Experimental results

As measured, AgI (zinc blende (γ), F-43m, 8 atoms per cell) is found to have a unit cell volume of 272.1 Å³.